When rhombohedral Al₈PAs₃Sb₄ (#160) is calculated with HSE06, the computed widest band gap in the vicinity of the Fermi level is 1.126 eV and the computed HOMO-LUMO gap is 1.126 eV.

We ran HSE06 on the point defect N_Se in cubic CdSc₂Se₄ (#227) and found that its (0/−) defect level above the top of the valence band is 0.04 eV and its (0/−) defect level below the bottom of the conduction band is 1.31 eV.

When a NiBi₂/AlGaN₂(0001) stack is calculated with r²SCAN, the interfacial energy γ is 1.43 J/m².

We ran r2SCAN+rVV10 on orthorhombic Cs₃PbBi₂ (#72) and found that its lightness in the CIE L*a*b* color space is 67, its CIE a* is -1, its CIELAB b* is -2 and its chroma in the CIE L*a*b* colour space is 2.

We ran r²SCAN on Co2ZnAl3 (P4/mmm) and found that its net magnetic moment μ is 0.0 μB/atom.

We ran r2SCAN+rVV10 on the (010) orthorhombic Cs₂TlInAs₂ surface (#72) and found that its surface ionization potential (IP) is 1.4 eV.

When the (Ge_La + Hf_La) complex in A-type La₂O₃ is calculated with HSE06 (remark: the host may rearrange around Ge_La–Hf_La(-2)), the association energy (E_F at the CBM, > 0 is attractive) is -0.03 eV.

When tetragonal Sc₄Ga₂O (#139) is calculated with r²SCAN, the average atomic basin volume of scandium from Bader analysis is 12.2 Å³, the average atomic basin volume of gallium from Bader analysis is 34.3 Å³ and the average atomic basin volume of oxygen from Bader analysis is 11.7 Å³.